DFT results

Ba₃ScSn₂O₉ [P3̄m1] | DFT (r2SCAN) | net spin moment (with spin-orbit coupling) 1.00 μB per formula unit
Mg₃Ir₂Si [Fd3̄m] | DFT (r2SCAN) | volume 16.2 Å³/atom